Simulation summary

cubic TiBaO3 (space group Pm-3m, #221) / HSE06 hybrid DFT / total magnetic moment 0.00 μB per formula unit